Computed values

formula	method	base-10 logarithm of the Kondo temperature in K	fraction of time with no 4f electrons on Ce within the Kondo model [%]	mean 4f hybridization function Δ(E) between E_F − 3 eV and E_F [meV]
ThCr2Si2-type Ni2CeAs2	PBEsol	2.4	6	93